First-principles data

Mo3Co5 in Cmmm; PET-OMat-S (machine-learned potential); unit cell volume 196.4 Å³; number of formula units Z 2
AlBeLa₂GeSi in P6₃mc, #186; DFT (r2SCAN); unit cell volume (Z = 2) 266.6 Å³
CrZr15O32 in P1; DFT (r2SCAN); unit cell volume 534.7 Å³; number of formula units Z 1
Rb2K2BeP2 in R-3m; DFT (r2SCAN); unit cell volume (hexagonal axes) 720.7 Å³; number of formula units Z 3
CuB₂PS₂ in I-4m2, #119; DFT (PBE); unit cell volume (12 atoms) 162.6 Å³; volume per atom 13.55 Å³
NiCoZr₂ in Fm-3m, #225; DFT (r2SCAN); unit cell volume (16 atoms) 263.0 Å³
Ba4PbTeSe4 in I4/m; DFT (r2SCAN); unit cell volume 732.1 Å³; number of atoms in the cell 20
AgNi₄Hf in F-43m, #216; DFT (r2SCAN); unit cell volume (24 atoms) 307.9 Å³
GaIn₃Se₄ in P3m1, #156; MACE-MPA-0+D3(BJ) (machine-learned potential); unit cell volume 231.6 Å³; number of formula units Z 1
Pd₂V in Immm, #71; DFT (PBEsol); unit cell volume 83.10 Å³; number of atoms in the cell 6
CuMoO4 in Cmcm; DFT (r2SCAN); unit cell volume (Z = 4) 306.4 Å³
CaRu3B2 in P6/mmm; DFT (r2SCAN); unit cell volume (6 atoms) 79.08 Å³